When MgGeP2 (P-4m2) is calculated with r2SCAN, the isochoric heat capacity (50 K) is 16.8 J/(mol K), the isochoric heat capacity (100 K) is 42.0 J/(mol K), the isochoric heat capacity (200 K) is 74.4 J/(mol K), the isochoric heat capacity (298 K) is 86.8 J/(mol K), the isochoric heat capacity (600 K) is 96.4 J/(mol K) and the isochoric heat capacity (1000 K) is 98.4 J/(mol K). When CaMn2F6 (P42/mnm, No. 136) is calculated with r2SCAN+U, the isochoric heat capacity (50 K) is 41.4 J/(mol K), the isochoric heat capacity (100 K) is 102.6 J/(mol K), the isochoric heat capacity (200 K) is 171.9 J/(mol K), the isochoric heat capacity (298 K) is 197.1 J/(mol K), the isochoric heat capacity (600 K) is 216.9 J/(mol K) and the isochoric heat capacity (1000 K) is 221.4 J/(mol K). When SrCu3Mn4O12 (Im-3, No. 204) is calculated with r2SCAN+U, the isochoric heat capacity (50 K) is 28 J/(mol K), the isochoric heat capacity (100 K) is 120 J/(mol K), the isochoric heat capacity (200 K) is 286 J/(mol K), the isochoric heat capacity (298 K) is 376 J/(mol K), the isochoric heat capacity (600 K) is 462 J/(mol K) and the isochoric heat capacity (1000 K) is 484 J/(mol K). When Ti2Pd2GaBi (I-42d) is calculated with r2SCAN, the isochoric heat capacity (50 K) is 41.4 J/(mol K), the isochoric heat capacity (100 K) is 95.4 J/(mol K), the isochoric heat capacity (200 K) is 132.0 J/(mol K), the isochoric heat capacity (298 K) is 141.0 J/(mol K), the isochoric heat capacity (600 K) is 147.6 J/(mol K) and the isochoric heat capacity (1000 K) is 148.8 J/(mol K). We ran r2SCAN on YPt5Al2 (I4/mmm, No. 139) and found that its isochoric heat capacity (50 K) is 71.2 J/(mol K), its isochoric heat capacity (100 K) is 131.2 J/(mol K), its isochoric heat capacity (200 K) is 174.4 J/(mol K), its isochoric heat capacity (298 K) is 187.2 J/(mol K), its isochoric heat capacity (600 K) is 196.0 J/(mol K) and its isochoric heat capacity (1000 K) is 198.4 J/(mol K). We ran r2SCAN on MnGa2SeS3 (P1) and found that its isochoric heat capacity (50 K) is 44.8 J/(mol K), its isochoric heat capacity (100 K) is 93.1 J/(mol K), its isochoric heat capacity (200 K) is 142.1 J/(mol K), its isochoric heat capacity (298 K) is 158.2 J/(mol K), its isochoric heat capacity (600 K) is 170.1 J/(mol K) and its isochoric heat capacity (1000 K) is 172.9 J/(mol K). When NaBa3PdO6 (R-3c, No. 167) is calculated with r2SCAN, the isochoric heat capacity (50 K) is 54 J/(mol K), the isochoric heat capacity (100 K) is 122 J/(mol K), the isochoric heat capacity (200 K) is 204 J/(mol K), the isochoric heat capacity (298 K) is 236 J/(mol K), the isochoric heat capacity (600 K) is 264 J/(mol K) and the isochoric heat capacity (1000 K) is 271 J/(mol K). When tetragonal rubidium hexabromotellurate (Rb2TeBr6) (I4/m, No. 87) is calculated with r2SCAN+rVV10, the isochoric heat capacity (50 K) is 144.0 J/(mol K), the isochoric heat capacity (100 K) is 192.6 J/(mol K), the isochoric heat capacity (200 K) is 215.1 J/(mol K), the isochoric heat capacity (298 K) is 220.5 J/(mol K), the isochoric heat capacity (600 K) is 223.2 J/(mol K) and the isochoric heat capacity (1000 K) is 224.1 J/(mol K). When copper aluminate (CuAl2O4) (Cm, No. 8) is calculated with r2SCAN, the isochoric heat capacity (50 K) is 9.1 J/(mol K), the isochoric heat capacity (100 K) is 33.6 J/(mol K), the isochoric heat capacity (200 K) is 87.5 J/(mol K), the isochoric heat capacity (298 K) is 121.8 J/(mol K), the isochoric heat capacity (600 K) is 158.2 J/(mol K) and the isochoric heat capacity (1000 K) is 168.0 J/(mol K). Experiment gives CuAl2O4 (Fd-3m) a heat capacity of 127.09 J/(mol K) (298 K). We ran r2SCAN+U on Mg2InMoO6 (P1) and found that its isochoric heat capacity (50 K) is 18 J/(mol K), its isochoric heat capacity (100 K) is 65 J/(mol K), its isochoric heat capacity (200 K) is 146 J/(mol K), its isochoric heat capacity (298 K) is 189 J/(mol K), its isochoric heat capacity (600 K) is 231 J/(mol K) and its isochoric heat capacity (1000 K) is 242 J/(mol K). We ran r2SCAN+rVV10 on AlAsSe3 (C2/m, No. 12) and found that its isochoric heat capacity (50 K) is 42.5 J/(mol K), its isochoric heat capacity (100 K) is 77.0 J/(mol K), its isochoric heat capacity (200 K) is 106.5 J/(mol K), its isochoric heat capacity (298 K) is 115.5 J/(mol K), its isochoric heat capacity (600 K) is 122.5 J/(mol K) and its isochoric heat capacity (1000 K) is 124.0 J/(mol K). When KSbB2O6 (Cc, No. 9) is calculated with r2SCAN, the isochoric heat capacity (50 K) is 29 J/(mol K), the isochoric heat capacity (100 K) is 70 J/(mol K), the isochoric heat capacity (200 K) is 124 J/(mol K), the isochoric heat capacity (298 K) is 158 J/(mol K), the isochoric heat capacity (600 K) is 210 J/(mol K) and the isochoric heat capacity (1000 K) is 233 J/(mol K). When TiSn2O4 (P42/mbc) is calculated with r2SCAN, the isochoric heat capacity (50 K) is 32.2 J/(mol K), the isochoric heat capacity (100 K) is 67.2 J/(mol K), the isochoric heat capacity (200 K) is 116.2 J/(mol K), the isochoric heat capacity (298 K) is 141.4 J/(mol K), the isochoric heat capacity (600 K) is 164.5 J/(mol K) and the isochoric heat capacity (1000 K) is 170.8 J/(mol K). We ran r2SCAN+rVV10 on Ca(N3)2·2H2O (P21/c) and found that its isochoric heat capacity (50 K) is 29 J/(mol K), its isochoric heat capacity (100 K) is 83 J/(mol K), its isochoric heat capacity (200 K) is 143 J/(mol K), its isochoric heat capacity (298 K) is 178 J/(mol K), its isochoric heat capacity (600 K) is 234 J/(mol K) and its isochoric heat capacity (1000 K) is 270 J/(mol K). We ran r2SCAN on Sc2Te (Pnma, No. 62) and found that its isochoric heat capacity (50 K) is 21.6 J/(mol K), its isochoric heat capacity (100 K) is 48.9 J/(mol K), its isochoric heat capacity (200 K) is 66.6 J/(mol K), its isochoric heat capacity (298 K) is 70.8 J/(mol K), its isochoric heat capacity (600 K) is 73.8 J/(mol K) and its isochoric heat capacity (1000 K) is 74.4 J/(mol K). When NH4Gd(C2O4)2·H2O (P2/c) is calculated with r2SCAN+rVV10, the isochoric heat capacity (50 K) is 50 J/(mol K), the isochoric heat capacity (100 K) is 122 J/(mol K), the isochoric heat capacity (200 K) is 214 J/(mol K), the isochoric heat capacity (298 K) is 269 J/(mol K), the isochoric heat capacity (600 K) is 368 J/(mol K) and the isochoric heat capacity (1000 K) is 433 J/(mol K). We ran r2SCAN on B-tantala (Ta2O5) and found that its isochoric heat capacity (50 K) is 18.9 J/(mol K), its isochoric heat capacity (100 K) is 51.8 J/(mol K), its isochoric heat capacity (200 K) is 102.2 J/(mol K), its isochoric heat capacity (298 K) is 129.5 J/(mol K), its isochoric heat capacity (600 K) is 159.6 J/(mol K) and its isochoric heat capacity (1000 K) is 168.7 J/(mol K). As measured, Ta2O5 (phase not stated) has a heat capacity of 131.48 J/(mol K). When SrAg2RhF8 (P2/m, No. 10) is calculated with r2SCAN, the isochoric heat capacity (50 K) is 72 J/(mol K), the isochoric heat capacity (100 K) is 150 J/(mol K), the isochoric heat capacity (200 K) is 232 J/(mol K), the isochoric heat capacity (298 K) is 263 J/(mol K), the isochoric heat capacity (600 K) is 289 J/(mol K) and the isochoric heat capacity (1000 K) is 295 J/(mol K). When BiGa2AlSe6 (C2/c, No. 15) is calculated with r2SCAN+rVV10, the isochoric heat capacity (50 K) is 95 J/(mol K), the isochoric heat capacity (100 K) is 167 J/(mol K), the isochoric heat capacity (200 K) is 219 J/(mol K), the isochoric heat capacity (298 K) is 234 J/(mol K), the isochoric heat capacity (600 K) is 245 J/(mol K) and the isochoric heat capacity (1000 K) is 248 J/(mol K). When CrSnSbO6 (P42nm, No. 102) is calculated with r2SCAN+U, the isochoric heat capacity (50 K) is 14.4 J/(mol K), the isochoric heat capacity (100 K) is 53.1 J/(mol K), the isochoric heat capacity (200 K) is 120.6 J/(mol K), the isochoric heat capacity (298 K) is 160.2 J/(mol K), the isochoric heat capacity (600 K) is 204.3 J/(mol K) and the isochoric heat capacity (1000 K) is 216.9 J/(mol K). We ran r2SCAN on cesium hexafluorohafnate (Cs2HfF6) (P-3m1, No. 164) and found that its isochoric heat capacity (50 K) is 86.4 J/(mol K), its isochoric heat capacity (100 K) is 135.9 J/(mol K), its isochoric heat capacity (200 K) is 180.0 J/(mol K), its isochoric heat capacity (298 K) is 199.8 J/(mol K), its isochoric heat capacity (600 K) is 217.8 J/(mol K) and its isochoric heat capacity (1000 K) is 221.4 J/(mol K). When sulfur dichloride (SCl2) (P212121, No. 19) is calculated with r2SCAN+rVV10, the isochoric heat capacity (50 K) is 30.6 J/(mol K), the isochoric heat capacity (100 K) is 48.0 J/(mol K), the isochoric heat capacity (200 K) is 61.8 J/(mol K), the isochoric heat capacity (298 K) is 67.5 J/(mol K), the isochoric heat capacity (600 K) is 72.6 J/(mol K) and the isochoric heat capacity (1000 K) is 74.1 J/(mol K). When LiAlSiO4·H2O (Pna21, No. 33) is calculated with r2SCAN, the isochoric heat capacity (50 K) is 19 J/(mol K), the isochoric heat capacity (100 K) is 52 J/(mol K), the isochoric heat capacity (200 K) is 108 J/(mol K), the isochoric heat capacity (298 K) is 146 J/(mol K), the isochoric heat capacity (600 K) is 199 J/(mol K) and the isochoric heat capacity (1000 K) is 221 J/(mol K). When HfGeS (P4/nmm, No. 129) is calculated with r2SCAN, the isochoric heat capacity (50 K) is 15.6 J/(mol K), the isochoric heat capacity (100 K) is 41.1 J/(mol K), the isochoric heat capacity (200 K) is 62.7 J/(mol K), the isochoric heat capacity (298 K) is 69.0 J/(mol K), the isochoric heat capacity (600 K) is 73.2 J/(mol K) and the isochoric heat capacity (1000 K) is 74.4 J/(mol K). When Na3Ca3InP4 (P63mc, No. 186) is calculated with r2SCAN, the isochoric heat capacity (50 K) is 77 J/(mol K), the isochoric heat capacity (100 K) is 168 J/(mol K), the isochoric heat capacity (200 K) is 236 J/(mol K), the isochoric heat capacity (298 K) is 256 J/(mol K), the isochoric heat capacity (600 K) is 270 J/(mol K) and the isochoric heat capacity (1000 K) is 273 J/(mol K). When MoFeSi (F-43m, No. 216) is calculated with r2SCAN, the isochoric heat capacity (50 K) is 5.4 J/(mol K), the isochoric heat capacity (100 K) is 25.5 J/(mol K), the isochoric heat capacity (200 K) is 53.4 J/(mol K), the isochoric heat capacity (298 K) is 63.9 J/(mol K), the isochoric heat capacity (600 K) is 71.7 J/(mol K) and the isochoric heat capacity (1000 K) is 73.8 J/(mol K). We ran r2SCAN on Ag2ZnIn2S5 (Cm, No. 8) and found that its isochoric heat capacity (50 K) is 87 J/(mol K), its isochoric heat capacity (100 K) is 150 J/(mol K), its isochoric heat capacity (200 K) is 211 J/(mol K), its isochoric heat capacity (298 K) is 230 J/(mol K), its isochoric heat capacity (600 K) is 244 J/(mol K) and its isochoric heat capacity (1000 K) is 248 J/(mol K). We ran r2SCAN on nickel disilicide (NiSi2) (Cmce, No. 64) and found that its isochoric heat capacity (50 K) is 6.9 J/(mol K), its isochoric heat capacity (100 K) is 27.6 J/(mol K), its isochoric heat capacity (200 K) is 54.9 J/(mol K), its isochoric heat capacity (298 K) is 64.5 J/(mol K), its isochoric heat capacity (600 K) is 72.0 J/(mol K) and its isochoric heat capacity (1000 K) is 73.8 J/(mol K). We ran r2SCAN on double perovskite Sr2GdSbO6 and found that its isochoric heat capacity (50 K) is 42 J/(mol K), its isochoric heat capacity (100 K) is 101 J/(mol K), its isochoric heat capacity (200 K) is 170 J/(mol K), its isochoric heat capacity (298 K) is 203 J/(mol K), its isochoric heat capacity (600 K) is 235 J/(mol K) and its isochoric heat capacity (1000 K) is 244 J/(mol K). When CsCu2ICl2 (P21/m, No. 11) is calculated with r2SCAN+rVV10, the isochoric heat capacity (50 K) is 79.8 J/(mol K), the isochoric heat capacity (100 K) is 118.8 J/(mol K), the isochoric heat capacity (200 K) is 140.4 J/(mol K), the isochoric heat capacity (298 K) is 145.2 J/(mol K), the isochoric heat capacity (600 K) is 148.8 J/(mol K) and the isochoric heat capacity (1000 K) is 149.4 J/(mol K). When perovskite CuSeO3 (Pnma) is calculated with r2SCAN, the isochoric heat capacity (50 K) is 17.0 J/(mol K), the isochoric heat capacity (100 K) is 43.5 J/(mol K), the isochoric heat capacity (200 K) is 77.5 J/(mol K), the isochoric heat capacity (298 K) is 96.0 J/(mol K), the isochoric heat capacity (600 K) is 115.5 J/(mol K) and the isochoric heat capacity (1000 K) is 121.0 J/(mol K). When CuSeO3 (orthorhombic, Pbca) is measured, the heat capacity is 97.8 J/(mol K) (298 K). We ran r2SCAN on LiDyS2 (R-3m, No. 166) and found that its isochoric heat capacity (50 K) is 22.4 J/(mol K), its isochoric heat capacity (100 K) is 56.0 J/(mol K), its isochoric heat capacity (200 K) is 84.4 J/(mol K), its isochoric heat capacity (298 K) is 92.4 J/(mol K), its isochoric heat capacity (600 K) is 98.0 J/(mol K) and its isochoric heat capacity (1000 K) is 99.2 J/(mol K).